Within PBEsol, harmonic, Na3Au2 (space group R-3c) is found to have a PBEsol frequency of the lowest zone-center optical mode (imaginary given as negative) of 23 cm^-1, an ω_max(Γ) (PBEsol, no NAC) of 195 cm^-1, a lowest cell-doubling zone-boundary phonon frequency from PBEsol (imaginary frequencies given as negative) of -6 cm^-1 and a maximum phonon frequency (PBEsol) of 200 cm^-1.